r²SCAN+rVV10 and r²SCAN predicts that monoclinic SnH5C2PO3 (Cc, no. 9) has a max. e31,f (clamped film) of 0.36 C m⁻² and a maximum energy harvesting figure of merit of 2.0 GPa.